Computed values

| compound | space group | case | theory | remark | result |
|---|---|---|---|---|---|
| Ca2GaGeP | P2_1/m | - | r2SCAN+rVV10 | - | elastic constant C11 75.5 GPa; elastic constant C12 25.7 GPa; elastic constant C13 25.5 GPa; elastic constant C22 127 GPa; elastic constant C23 20.1 GPa; elastic constant C33 66.6 GPa |
| Sr3Al2Ge2 | Immm | - | HSE06 with spin–orbit coupling | - | intrinsic a-axis conductivity per unit relaxation time (σ_a/τ) at T = 300 K 200 ×10¹⁸ per Ω m s; intrinsic a-axis conductivity per unit relaxation time (σ_a/τ) at T = 600 K 190 ×10¹⁸ per Ω m s; intrinsic a-axis conductivity per unit relaxation time (σ_a/τ) at T = 900 K 190 ×10¹⁸ per Ω m s; intrinsic electrical conductivity in the b direction divided by the relaxation time at 300 K 170 ×10¹⁸ per Ω m s; intrinsic electrical conductivity in the b direction divided by the relaxation time at 600 K 170 ×10¹⁸ per Ω m s; intrinsic electrical conductivity in the b direction divided by the relaxation time at 900 K 170 ×10¹⁸ per Ω m s |
| LiRhPdSi | F-43m | - | r²SCAN | - | atomic volume 12.3 Å^3/atom |
| BeAl2SiN4 | I-42m | Tm on Al's site | r2SCAN with HSE06 band edges | - | E_ZPL (electron capture, initial charge +1) 3.86 eV; structural relaxation energy after a defect of charge +1 captures an electron 0.76 eV; average phonon energy ⟨ħω⟩ for electron trapping at a defect of charge +1 82 meV; lower limit of the Huang-Rhys parameter for electron capture at q = +1 9.3; classical barrier for nonradiative electron capture in the +1 charge state 3.15 eV; free-to-bound emission peak (radiative electron capture, initial q = +1) 3.10 eV |
| LuBi2O4Cl | P4/mmm | - | r2SCAN with spin–orbit coupling | - | S_undoped(900 K) -566 uV/K |
| MgTi4GaN2 | P-6m2 | - | r²SCAN | - | Im ε_inter at ħω = 0.5 eV 60; Im ε_inter at ħω = 0.75 eV 48; Im ε_inter at ħω = 1 eV 41; Im ε_inter at ħω = 1.25 eV 27; Im ε_inter at ħω = 1.5 eV 21; Im ε_inter at ħω = 2 eV 18 |
| YAg4Au | F-43m | - | r²SCAN | - | Drude plasma energy ħΩ_p 3.86 eV; root mean square (RMS) electron velocity on the Fermi surface 4.43 ×10⁵ m/s; λ × ρ_0 17.1 ×10⁻¹⁶ Ω m² |
| Na2PbCuF6 | P2_1/c | - | r2SCAN+U | - | electric field gradient (EFG) V_zz at sodium nuclei 1.19 ×10²¹ V/m²; (V_xx − V_yy)/V_zz at the Na site 0.85; Na quadrupolar coupling constant C_Q (absolute value) 3.00 MHz; highest NQR transition frequency for Na 1.67 MHz; electric field gradient (EFG) V_zz at lead nuclei -13.4 ×10²¹ V/m²; (V_xx − V_yy)/V_zz at the Pb site 0.92 |
| Y11Al2Ge8 | I4/mmm | - | r²SCAN | - | electric field gradient (EFG) V_zz at aluminum nuclei 1.54 ×10²¹ V/m²; (V_xx − V_yy)/V_zz at the Al site 0.73; Al quadrupolar coupling constant C_Q (absolute value) 5.45 MHz; highest NQR transition frequency for Al 1.51 MHz |
| glassy B–Si–La–O (25.6 at.% B, 8.8 at.% Si, 3.8 at.% La and 61.8 at.% O) | - | - | r²SCAN | a learned potential made the glass | ε(0) 5.465 |
| ordered TiFeIrGa0.5Al0.5 | P-4m2 | - | r²SCAN | - | elastic shear modulus 136 GPa; modulus of elasticity 342 GPa; Poisson ratio 0.25; D_calc 10.9 g/cm3; bulk modulus B 232 GPa; universal anisotropy index A^U 0.03 |
| BaAu2GaSn | I-4m2 | - | r²SCAN | - | DOS(E_F) (with SOC) 0.44 per eV per atom |
| Y3SnTe2 | Immm | - | r2SCAN+rVV10 | - | reflectivity at 450 nm 35 %; reflectivity at 550 nm 36 %; reflectivity at 633 nm 37 %; reflectivity at 650 nm 37 % |
| AgSbP2S6 | P-1 | - | r2SCAN+rVV10 | - | energy above the convex hull 0.0 meV/atom; E_coh per atom 3.45 eV/atom; D_calc 3.62 g/cm3; formation energy per atom including spin-orbit coupling -0.291 eV/atom |
| SiS | Cmc21 | neutral S vacancy, S-rich | r2SCAN+rVV10 | - | formation enthalpy 2.33 eV |
| TlSbTe2 | R-3m | - | r2SCAN+rVV10 | - | elastic shear modulus 21.7 GPa; modulus of elasticity 54.2 GPa |
| Ba4La2Cu6O13 | Fmmm | - | r²SCAN | - | heat of formation -2.06 eV/atom |
| ZnIn2TeSe3 | P1 | temperature: 300 K | r2SCAN+rVV10 | - | cutoff frequency for 50% of the phonon heat transport 32 1/cm; cutoff frequency for 90% of the phonon heat transport 61 1/cm |
| ordered Hf0.5Zr0.5O2 | Pc | C–La defect pair (C_{O}–La_{Zr}), ordered alloy | HSE06 | the host may rearrange around C_O–La_Zr(+5); C_O–La_Zr(+5) may not be converged; the host may rearrange around C_O(+6); C_O(+6) may not be converged; the host may rearrange around La_Zr(+2) | E_bind (isolated defects minus complex) for Fermi level at the host's own trapped hole's level 1.00 eV |
| Ta2RuPd6 | C2/m | - | r²SCAN | - | (ρλ)_max (worst transport axis) 17.8 ×10⁻¹⁶ Ω m² |
| ordered Mg0.5Zn0.5Se0.5S0.5 | P3m1 | hole-type charge carriers | r2SCAN with spin–orbit coupling | - | Seebeck coefficient α for a doping density of 1e+18/cm³ at 600 K 596 uV/K; Seebeck coefficient α for a doping density of 1e+19/cm³ at 600 K 400 uV/K; Seebeck coefficient α for a doping density of 1e+20/cm³ at 600 K 217 uV/K; Seebeck coefficient α for a doping density of 1e+21/cm³ at 600 K 92 uV/K |
| FeRh5Al6 | Immm | - | r²SCAN | metallic, and in good metals electrons carry most of the heat | ratio of bulk modulus to shear modulus 1.60; longitudinal speed of sound 6.87 km/s; sound velocity v_T (shear mode) 4.01 km/s; average acoustic velocity 4.45 km/s; Debye temperature θ_D 564 K; minimum lattice contribution to the thermal conductivity 1.5 W m⁻¹ K⁻¹ |
| α-Tb2S3 | - | - | r²SCAN | - | ω_max 347 1/cm; average phonon frequency 186 1/cm; Debye temperature Θ_D based on the mean phonon frequency ⟨ω⟩ 357 K; maximum phonon gap width Δω_max 9 1/cm; zero-point energy 34.6 meV/atom; specific heat at constant volume at 298 K 0.279 J g⁻¹ K⁻¹ |
| LaGaAl2 | Cmcm | - | r²SCAN | - | Al–Al nearest-neighbor distance 2.73 Å; nearest-neighbour bond length d(Ga–Al) 2.74 Å; nearest-neighbour bond length d(La–Ga) 3.20 Å |